Calculated properties

* ScZr2Sn2 intermetallic [P4/mbm]: DFT (r2SCAN) ε1 at 633 nm 4.0, imaginary part of the dielectric constant at a wavelength of 633 nm 17
* Sc3Ni8Al intermetallic [R3m]: DFT (r2SCAN) scandium 3d density of states at the Fermi energy per eV per scandium atom 0.54, nickel 3d density of states at the Fermi energy per eV per nickel atom 0.73, aluminum 3p density of states at the Fermi energy per eV per aluminum atom 0.58
* YTe3 (yttrium telluride) [Cmcm]: r2SCAN+rVV10 reflectivity for light of wavelength 450 nm 33 %, reflectivity for light of wavelength 550 nm 42 %, reflectivity for light of wavelength 633 nm 64 %, reflectivity for light of wavelength 650 nm 65 %
* C4H4BrN2NaO3 [C2/c], missing hydrogen atom, Wyckoff site 8f, x = 0.21, y = 0.04, z = 0.23: r2SCAN+rVV10 with HSE06 band edges ε(0/-) − Ev 2.50 eV, Ec − ε(0/-) 1.97 eV
* ScGa4N5 [I-4m2]: optB88-vdW calculated bandgap 1.76 eV
* Hf6CoSb2 [P-62m]: DFT (r2SCAN) atomic volume 20.4 Å3/atom
* LuPd2Si2 (lutetium palladium silicide) [I4/mmm], (001) face, Si termination above 2 Pd: DFT (r2SCAN) E_vac − EF 4.55 eV
* MgNiO2 (magnesium nickel oxide) [P4/mmm]: r2SCANh formation energy per atom -2.26 eV per atom
* TiN on AlGaN2(10-10): DFT (r2SCAN) interface energy 1.93 J m⁻²
* ordered Sr0.5Ca1.5AlGeO6 (11-23) surface [R3m]: r2SCAN+rVV10 γ_surf 1.36 J m⁻²
* ordered HgTe0.25S0.75 [Pmn2_1], holes in the valence band: r2SCAN + SOC (remark: The undoped crystal's own electrons and holes change the coefficient by 10 μV/K or more up to 10¹⁹ per cm³ at 300 K, up to 10²⁰ at 600 K and up to 10²⁰ at 900 K, and the second set's often at heavier doping and lower temperature too. Those values, of which some even have their sign reversed, hang on the gap, and on giving electrons and holes the same relaxation time. r2SCAN usually makes a gap too narrow) maximum power factor per unit relaxation time (PF/τ) for Seebeck magnitudes ≥ 100 μV/K at 300 K 5.7 ×10¹⁰ W/(m K² s)
* BaCu3V2O8(OH)2 [C2/m]: DFT (r2SCAN) magnetic moment 0.00 μB/atom